Calculated properties

* Au(001) on a ReB2(11−20) substrate: r2SCAN+rVV10 work of separation W_sep 3.23 J/m2, effective work of adhesion min(W_sep, 2γ_metal) 2.79 J/m2, wetting angle 0 °, interface spacing 1.99 Å
* alpha-Bi2O2(SeO3): r2SCAN+rVV10 nearest-neighbour bond length d(Se–O) 1.70 Å, nearest-neighbour bond length d(Bi–O) 2.06 Å
* ZnIn2Bi (R3m): r2SCAN+rVV10 interband part of Im ε(ω) at a photon energy of 0.5 eV 55, interband part of Im ε(ω) at a photon energy of 0.75 eV 95, interband part of Im ε(ω) at a photon energy of 1 eV 105, interband part of Im ε(ω) at a photon energy of 1.25 eV 49, interband part of Im ε(ω) at a photon energy of 1.5 eV 32, interband part of Im ε(ω) at a photon energy of 2 eV 22
* KBiPdCl6 (P312): r2SCAN+rVV10 Pd spin moment magnitude (with SOC) 1.26 μB
* MnPt3Se8 (C2/m): optB88-vdW net magnetization 0.2 μ_B/atom
* D8m pentamolybdenum trisilicide(112) surface: r²SCAN WF 4.2 eV
* Ti2ON2 (P1): r²SCAN (remark: no self-trapped carrier was found) energy gain upon hole self-trapping 0.00 eV
* InScGe2O7 (C2), C2 order with 100% unlike pairs: HSE cell volume per atom 13 Å3/atom
* 4H-silicon carbide, Ni_C, site 2a at 0 0 0.19, in the growth that favours it most: r2SCAN with HSE06 band edges energy of defect formation with the Fermi level at the gap centre 5.07 eV
* UOICl (R3m): r2SCAN+rVV10 electron effective mass for density of states calculations 5.2 mₑ, effective DOS Nc (T = 300 K) 3e+20 cm⁻³, energy offset of the next same-spin conduction band 0.07 eV, energy of the opposite-spin conduction band minimum above the CBM 0.86 eV, hole effective mass mh* 7.4 mₑ, hole DOS effective mass 3.3 mₑ
* baddeleyite-type NbON (P21/c): G0W0 from r2SCAN (with r2SCAN's spin-orbit coupling added) calculated min. direct gap (G0W0, incl. SOC) 2.66 eV, smallest vertical gap minus band gap by single-shot GW including spin-orbit effects 0.17 eV
* ZrTaGa4 (P6/mmm), on the lattice of ZrScGa4: GGA-PBEsol calculated band-gap energy 0.0 eV
* ThSi2-type yttrium disilicide (I41/amd), +0.5% biaxial strain in the (110) plane: MN12-SX calculated band-gap energy 0.0 eV [measured: unstrained YSi2 (phase not stated): band gap 0 eV (metallic, no gap)]
* Ni2IrPt2 (I4mm): r²SCAN shear modulus 113 GPa, modulus of elasticity 296 GPa
* LaRuZn3 (P21/m): r²SCAN number of 3d electrons per zinc atom in filled states 10, DOS-weighted average of E − EF over occupied Zn 3d states -7.51 eV
* Cs2SrPbF6 (Fm-3m): HSE calculated direct band gap 6.42 eV, bandgap calculated with spin–orbit coupling (SOC) 5.67 eV, calculated direct gap Eg,dir with spin-orbit coupling included 5.74 eV
* Fe14AlSi (Cmmm): r²SCAN (remark: doubtful) formation enthalpy -0.1 eV per atom
* zinc gallium telluride (P-42m): r2SCAN with spin–orbit coupling (remark: The undoped crystal's own electrons and holes change the coefficient by 10 μV/K or more up to 10¹⁸ per cm³ at 900 K, and the second set's often at heavier doping and lower temperature too. Those values hang on the gap, and on giving electrons and holes the same relaxation time. r2SCAN usually makes a gap too narrow. HSE06 gives these bands a gap of 1.08 eV) intrinsic Seebeck coefficient at 600 K -296 μV K⁻¹, intrinsic Seebeck coefficient at 900 K -214 μV K⁻¹
* CaTaBO5 (C2/c): r²SCAN mean Bader charge on calcium atoms 1.62 e, mean Bader charge on tantalum atoms 3.05 e, mean Bader charge on boron atoms 2.43 e, mean Bader charge on oxygen atoms -1.42 e
* LiMg8Au6 (R-3): r²SCAN cell volume per atom 20 Å3/atom
* C17H23NO4 (P1): r2SCAN+rVV10 formation enthalpy -0.2 eV per atom
* Ta10ZrV (C2/m): r²SCAN lattice constant a 9.352 Å, b lattice parameter 6.619 Å, cell parameter along the c axis 7.379 Å, density 14.99 g/cm³, average distance from each atom to its closest neighbor 2.833 Å, β (conventional cell) 108.8 °
* Ba2Ca2BiSbS (I4mm), negative charge carriers (e⁻): HSE06 with spin–orbit coupling thermopower S with 1e+18 carriers/cm³ at 900 K -184 μV K⁻¹, thermopower S with 1e+19 carriers/cm³ at 900 K -293 μV K⁻¹, thermopower S with 1e+20 carriers/cm³ at 900 K -138 μV K⁻¹
* Sc2NiIr (Fm-3m): r²SCAN interband part of Im ε(ω) at a photon energy of 0.5 eV 32, interband part of Im ε(ω) at a photon energy of 0.75 eV 51, interband part of Im ε(ω) at a photon energy of 1 eV 34, interband part of Im ε(ω) at a photon energy of 1.25 eV 20, interband part of Im ε(ω) at a photon energy of 1.5 eV 12, interband part of Im ε(ω) at a photon energy of 2 eV 8.0
* PdCr2Se4 (Fd-3m): r²SCAN elastic stiffness constant C11 87.4 GPa, elastic stiffness constant C12 77.9 GPa, elastic stiffness constant C44 24.8 GPa
* silver aluminium telluride (I-42d), temperature: 300, grain: 20: GGA-PBEsol c-axis lattice thermal conductivity at 300 K (BTE, PBEsol) 2.04 W/m-K
* Hf4Co2NiPt (Pm), at 5 GPa: GGA-PBEsol cell volume per atom 16 Å3/atom
* Rb3Ti2Cl9 (Cmc21): r2SCAN+U+rVV10 mean atoms-in-molecules (AIM) basin volume for Rb 27.6 Å^3, mean atoms-in-molecules (AIM) basin volume for Ti 9.4 Å^3, mean atoms-in-molecules (AIM) basin volume for Cl 30.5 Å^3
* Ga3VO7 (R3m): r²SCAN (remark: signs depend on the cell's orientation) EO coefficient r33 -4.62 pm/V, EO coefficient r22 1.05 pm/V, EO coefficient r51 0.68 pm/V, EO coefficient r13 0.42 pm/V
* Hg3STe2 (P63mc): PET-OMAD-S (machine-learned potential) minimum optical phonon frequency ω_min at the Γ point (imaginary modes negative) 11.79 cm^-1
* Ca2Hf3O8 (C2/m): r²SCAN RMS atomic displacement (O, a axis, 298 K) 0.080 Å, √⟨u_b²⟩ of O at 298 K 0.078 Å, rms vibrational amplitude of oxygen in the c direction at 298 K 0.080 Å
* Sb4As2Te3 (P-3m1): r2SCAN+rVV10 net magnetization 0.0 μ_B/atom